First-principles data

Al2NiLu (space group #63) by r2SCAN => worst-axis ρ_0λ 25.1 ×10⁻¹⁶ Ω m²
InZr3N (space group #63) by r2SCAN => worst-axis ρ_0λ 51.0 ×10⁻¹⁶ Ω m²
BiSnNi2 (space group #59) by r2SCAN => worst-axis ρ_0λ 16.6 ×10⁻¹⁶ Ω m²
HfTi3Nb (space group P-1) by r2SCAN => worst-axis ρ_0λ 23.0 ×10⁻¹⁶ Ω m²